DFT results

With r²SCANh, we obtain for LuTaO4 in Pnc2 a calculated Eg of 5.14 eV. With r2SCAN meta-GGA, we obtain for hexagonal MgTaN2 in P63/mmc a volume per atom of 10.3 Å³ per atom.